PBEsol gives tetragonal MgMoAu2 (space group P4/mmm) (using the MgMoIr2 cell parameters) a resistivity times mean free path, ρλ (along c) of 24.32 10⁻¹⁶ Ω m².
r2SCAN predicts that orthorhombic Zr3Pd2N (space group Cmmm) has a formation energy of -1.0 eV/atom.
r2SCAN with HSE06 band edges predicts that Sn vacancy in kesterite Cu2ZnSnSe4 (space group I-4) (in the growth that favours it most) has a formation energy with Fermi level at valence band top (charge -4) of 6.50 eV.
r2SCAN predicts that Ni4B3 on a 6H-SiC(0001) substrate has an interface energy of 1.63 J/m².
r2SCAN gives tetragonal BaScMg2 (space group P4/mmm) a nearest neighbours (Sc–Mg) of 3.15 Å and a nearest neighbours (Ba–Mg) of 3.77 Å.
r2SCAN predicts that orthorhombic Yb2Ge (space group Pnma) has a states at the Fermi level of 0.42 per eV per atom.
r2SCAN gives monoclinic Sr3In3Al (space group C2/m) a field gradient Vzz (Al) of 0.78 ×10²¹ V/m², a field gradient's asymmetry (Al) of 0.09, a quadrupole coupling size (Al) of 2.77 MHz and a highest NQR line (Al) of 0.829 MHz.
r2SCAN predicts that monoclinic NaSmP2S6 (space group P21/c) has an electron mass (along b) of 2.4 m_e, an electron mass (at 2° from a) of 3.3 m_e and an electron mass (at 2° from the normal to the ab plane) of 12 m_e.
CAM-B3LYP gives rhombohedral Cu2ScInO4 (space group R-3m) a volume of 13 Å³/atom.
r2SCAN predicts that cubic PdAsS (space group P213) has a states at the Fermi level per eV per atom of its element (Pd 4d) of 0.56, a states at the Fermi level per eV per atom of its element (As 4s) of 0.12, a states at the Fermi level per eV per atom of its element (As 4p) of 0.23 and a states at the Fermi level per eV per atom of its element (S 3p) of 0.46.
HSE06 gives the Ta_Zr–C_O complex in monoclinic zirconia (remark: the host may rearrange around C_O–Ta_Zr(+7); C_O–Ta_Zr(+7) may not be converged; C_O(+6) may not be converged) a binding energy (positive if they attract) (Fermi level at the host's own trapped hole's level) of -1.03 eV.
r2SCAN gives tetragonal BaMgRu2Ge2 (space group P4mm) a quadrupole coupling size (Mg) of 0.900 MHz, a highest NQR line (Mg) of 0.270 MHz, a field gradient Vzz (Ru) of 5.36 ×10²¹ V/m², a field gradient's asymmetry (Ru) of 0.12, a quadrupole coupling size (Ru) of 59.6 MHz and a highest NQR line (Ru) of 17.8 MHz.
r2SCAN+rVV10 gives monoclinic KF·4H2O (space group P21/c) an elastic constant (C44) of 6.3 GPa, an elastic constant (C55) of 5.4 GPa, an elastic constant (C66) of 4.0 GPa, an elastic constant (C15) of -1.5 GPa, an elastic constant (C25) of -0.2 GPa and an elastic constant (C35) of 0.2 GPa.
rSCAN predicts that rhombohedral Ti3MnS6 (space group R-3) has a theoretical band gap of 0.0 eV.
r2SCAN gives Ni3Sn2As2 (space group R-3m) an absorption of a small sphere in water (400 to 700 nm) of 12 μm²/μm³ and an absorption of a small sphere in water (700 to 1350 nm) of 4.5 μm²/μm³.
r2SCAN shifted to the HSE06 gap predicts that rhombohedral ordered Cs0.25Rb0.75Au (space group R-3m) has a refractive index at long wavelengths of 2.51, an electronic permittivity of 6.28, a refractive index at 589 nm of 3.27, a birefringence at long wavelengths of 0.002, a birefringence at 589 nm of 0.002 and an onset of direct absorption at 1 per μm of 1.82 eV.
HSE06 predicts that PdRhO4 (space group Fdd2) has a sizes of the largest moments within atomic spheres (Rh) of 0.49 μB and a sizes of the largest moments within atomic spheres (O) of 0.17 μB.
r2SCAN predicts that orthorhombic Zn2Ga5Sn (space group Immm) has a resistivity times mean free path along worst axis of 10.3 ×10⁻¹⁶ Ω m².
r2SCAN gives orthorhombic ScAu6Zn6 (space group Immm) a permittivity at 633 nm (ε1) of -13 and a permittivity at 633 nm (ε2) of 20.
r2SCAN gives BaZrN2 (space group P4/nmm) an electronic permittivity of 6.78, an ionic permittivity of 23.2, a refractive index of 2.60, a birefringence of 0.045, a reflectance below the gap of 0.198 and an electronic polarisability of 11.5 Å³ per formula unit.
TASK gives Mg4S2SeTe (space group I-42m) (remark: doubtful) a hole mass (harmonic mean over directions) of 1.097 m_e.
r2SCAN gives ScNb2O6 (space group P21/c) an energy above hull of 46 meV/atom, a cohesive energy of 6.90 eV/atom and a density of 5.08 g/cm³.
r2SCAN gives trigonal Hf3Tl2C2 (space group P-3m1) a shear modulus of 69 GPa and a Young's modulus of 175 GPa.
r2SCAN gives tetragonal TaNiGe (space group P4/nmm) a colour CIELAB (L*) of 76, a colour CIELAB (a*) of 1, a colour CIELAB (b*) of -1 and a colour CIELAB (C*) of 1.